Compound & Space group & Theory & Result \\
\hline
CuCN2 (copper(II) carbodiimide) & Cmcm & DFT-r2SCAN & calculated least direct gap 0.81 eV \\
Zr4Ru2NiGa & R-3m & DFT-PBEsol & volume 17 Å³/atom \\